Simulation summary

r2SCAN+rVV10 run on Sr₂InO₃Br (space group P4/nmm, no. 129) finished: conventional cell volume = 252.8 Å³, number of formula units Z = 2
PBE run on Na₂CuF₄ (space group P2₁/c, no. 14) finished: conventional cell volume = 180.9 Å³, number of atoms in the cell = 14
HSE06 run on ZrHfNbN₃ (space group P3m1, no. 156) finished: conventional cell volume = 67.82 Å³, number of formula units Z = 1
PBEsol run on SrCa2P2 (space group P-3m1) finished: conventional cell volume (5 atoms) = 138.4 Å³
r2SCAN run on AlGaSb₂O₈ (space group Cm, no. 8) finished: conventional cell volume = 290.4 Å³, number of formula units Z = 2
r2SCAN run on CoNiTe₂ (space group P3̄m1, no. 164) finished: conventional cell volume (Z = 1) = 71.00 Å³
PBEsol run on NbFeCoGa (space group F4̄3m, no. 216) finished: conventional cell volume = 201.2 Å³, number of formula units Z = 4, volume per atom = 12.58 Å³
PBEsol run on VMoC (space group R3m) finished: conventional cell volume (hexagonal axes, 9 atoms) = 103.5 Å³
PBEsol run on SrCa₂Au (space group Pnma, no. 62) finished: conventional cell volume (16 atoms) = 539.5 Å³, volume per atom = 33.72 Å³
MACE-MPA-0+D3(BJ) (machine-learned potential) run on germanium disulphide (space group P4₂/nmc, no. 137) finished: conventional cell volume (6 atoms) = 131.9 Å³
PET-OMAD-S (machine-learned potential) run on RuCuAl (space group F-43m) finished: conventional cell volume (12 atoms) = 176.1 Å³
PBE run on In₂PAs (space group P4̄m2, no. 115) finished: conventional cell volume = 112.0 Å³, number of formula units Z = 1
LDA run on AuPt₂ (space group P3̄m1, no. 164) finished: conventional cell volume (3 atoms) = 45.87 Å³
MACE-MPA-0 (machine-learned potential) run on LuMg₂ (space group Fd3̄m, no. 227) finished: conventional cell volume = 601.9 Å³, number of atoms in the cell = 24, volume per atom = 25.08 Å³
PBEsol run on mercury monoxide (space group I4/m, no. 87) finished: conventional cell volume (16 atoms) = 315.3 Å³
WC run on chromium diantimonide (space group Pnn2, no. 34) finished: conventional cell volume (Z = 2) = 135.7 Å³, volume per atom = 22.62 Å³